Task: estimate the GFN1-xTB (tight binding) result for rhombohedral ordered W0.5Mo0.5S2 (R3m, rhombohedral) (remark: doubtful: it relaxed to a cell whose proportions differ from the given one's by over 8%).
Answer: volume of the unit cell (hexagonal axes, 18 atoms) 308.7 Å³

Task: estimate the vdW-DF3-opt1 result for tetragonal ordered FeSi0.5Ge0.5 (P4/mmm, tetragonal).
Answer: cell volume (4 atoms) 43.37 Å³

Task: estimate the DFT-PBEsol result for AgBr (F-43m).
Answer: conventional cell volume (Z = 4) 231.1 Å³

Q: What does DFT-r2SCAN give for rhombohedral K4ZnP2 (R-3m, rhombohedral)?
A: The unit cell volume (hexagonal axes, Z = 3) is 717.1 Å³.

Task: estimate the DFT-HSE06 result for trigonal RbCrSe2O8 (P-3, trigonal).
Answer: cell volume V (12 atoms) 189.7 Å³

Q: What does AM05 give for hexagonal BaNi3Zn2 (P6/mmm, hexagonal)?
A: The cell volume V (6 atoms) is 93.89 Å³ and the volume per atom is 15.65 Å³.

Task: estimate the DFT-PBEsol result for rhombohedral Sr2N (distrontium nitride) (R-3m, rhombohedral).
Answer: unit-cell volume (hexagonal axes, 9 atoms) 258.2 Å³

Q: What does SOGGA give for PdSn (P63/mmc)?
A: The unit cell volume is 78.07 Å³ and the number of formula units Z is 2.

Q: What does SevenNet-0+D3(BJ) (machine-learned potential) give for orthorhombic SbSeI (antimony selenide iodide) (Pnma, orthorhombic)?
A: The volume of the unit cell (12 atoms) is 393.9 Å³.

Q: What does DFT-r2SCAN give for Lu2N (R-3m)?
A: The volume of the unit cell (hexagonal axes) is 166.5 Å³ and the number of formula units Z is 3.

Task: estimate the BEEF-vdW result for tetragonal TiNb2Al (P4_2/mmc, tetragonal).
Answer: volume of the conventional unit cell (8 atoms) 138.3 Å³ and volume per atom 17.28 Å³

Q: What does r2SCAN+rVV10 give for Rb2SnAs2 (Ibam)?
A: The unit cell volume (20 atoms) is 718.2 Å³.